DFT results

When LiMgInTeO₆ (R3, #146) is calculated with HSE06, the volume of the unit cell (hexagonal axes, Z = 3) is 329.7 Å³.

When TaVGe₂ (Cmcm, #63) is calculated with r2SCAN, the cell volume V (Z = 8) is 501.1 Å³.